Computed values

Compound & Space group & Theory & Result \\
\hline
Be2Cm2GeO7 & P-421m & r2SCAN & number of 4p electrons per germanium atom in filled states 1.0; band center ε_4p − E$_{VBM}$ of occupied Ge states -5.19 eV; number of 2p electrons per oxygen atom in filled states 4.9; band center ε_2p − E$_{VBM}$ of occupied O states -3.07 eV \\
rhombohedral EuAl₂As₂O₇ & R32 & r2SCAN & number of 5d electrons per europium atom in filled states 0.7; band center ε_5d − E$_{VBM}$ of occupied Eu states -6.70 eV; number of 4f electrons per europium atom in filled states 7.0; band center ε_4f − E$_{VBM}$ of occupied Eu states -0.04 eV; number of 3p electrons per aluminum atom in filled states 0.7; band center ε_3p − E$_{VBM}$ of occupied Al states -7.32 eV \\
C$_{13}$H$_{14}$Cl$_{2}$N$_{2}$O$_{2}$RuS & P-1 & r2SCAN+rVV10 & number of 3p electrons per chlorine atom in filled states 5.6; band center ε_3p − E$_{VBM}$ of occupied Cl states -1.69 eV \\
SrAg2InS4 & I-42m & r2SCAN & number of 4d electrons per silver atom in filled states 9.7; occupied Ag 4d band centre relative to E$_{F}$ -4.10 eV; number of 5s electrons per indium atom in filled states 1.0; occupied In 5s band centre relative to E$_{F}$ -6.84 eV; number of 5p electrons per indium atom in filled states 1.6; number of 3p electrons per sulfur atom in filled states 4.9 \\
Y$_{2}$H$_{2}$Br$_{3}$Cl & P3m1 & r2SCAN+rVV10 & number of 4d electrons per yttrium atom in filled states 1.8; number of 1s electrons per hydrogen atom in filled states 1.2; band center ε_1s − E$_{VBM}$ of occupied H states -2.23 eV; number of 4p electrons per bromine atom in filled states 5.3; band center ε_4p − E$_{VBM}$ of occupied Br states -2.00 eV; number of 3p electrons per chlorine atom in filled states 5.4 \\
HfCu3 & Pmmn & r2SCAN & number of 5d electrons per hafnium atom in filled states 3.4; occupied Hf 5d band centre relative to E$_{F}$ -2.75 eV; number of 3d electrons per copper atom in filled states 9.7; occupied Cu 3d band centre relative to E$_{F}$ -3.46 eV \\
NiY$_{4}$B$_{14}$ & P4/mnc & r2SCAN & number of 4d electrons per yttrium atom in filled states 1.9; occupied Y 4d band centre relative to E$_{F}$ -3.83 eV; number of 3d electrons per nickel atom in filled states 8.7; occupied Ni 3d band centre relative to E$_{F}$ -2.99 eV; number of 2p electrons per boron atom in filled states 2.5; occupied B 2p band centre relative to E$_{F}$ -4.72 eV \\
ZnMg$_{3}$Ca$_{3}$ & P2$_{1}$/m & r2SCAN & number of 3d electrons per zinc atom in filled states 10; occupied Zn 3d band centre relative to E$_{F}$ -7.16 eV \\